First-principles data

crystal; symmetry; theory; volume [Å^3/atom]
Cu₂IrO₅; C2/c; DFT (r2SCAN); 10.3
PbPdF5; C2/c; DFT (r2SCAN); 14.6
CsPaN₂; I4̄2d; DFT (r2SCAN); 25.5
Cr₈Ir; I4/mmm; DFT (r2SCAN); 13.2
CdSbAs; C2; r²SCAN+rVV10; 28.0
TlCrPuO6; P-31c; DFT (r2SCAN); 12.7
TiNi₂Si₂; I4/mmm; DFT (r2SCAN); 12.7
Li2GeSSe2; Imm2; HSEsol; 21.6